Q: What does r2SCAN+SOC give for free carriers (electrons) in Sr₃Al₃NbSi₂O₁₄ [P321] (remark: The electrons are so heavy that they may hop rather than move in bands, which the calculation assumes)?
A: The absolute Seebeck coefficient S(T = 600 K) at doping level N = 1e+18 cm⁻³ is -804 uV/K, the absolute Seebeck coefficient S(T = 600 K) at doping level N = 1e+19 cm⁻³ is -606 uV/K, the absolute Seebeck coefficient S(T = 600 K) at doping level N = 1e+20 cm⁻³ is -407 uV/K and the absolute Seebeck coefficient S(T = 600 K) at doping level N = 1e+21 cm⁻³ is -202 uV/K.